With r2SCAN+rVV10, we obtain for terbium iridium bromide (Tb₇IrBr₁₂) in R3̄ (remark: 4f levels left out) a convex hull distance ΔE$_{hull}$ of 4 meV per atom, a calculated density of 6.02 g/cm3 and a formation energy with SOC of -1.876 eV per atom.
With r2SCAN+rVV10, we obtain for CsSbSiS$_4$ in #11 a convex hull distance ΔE$_{hull}$ of 22 meV per atom, a cohesive energy of 3.83 eV per atom, a calculated density of 3.52 g/cm3 and a formation energy with SOC of -0.874 eV per atom.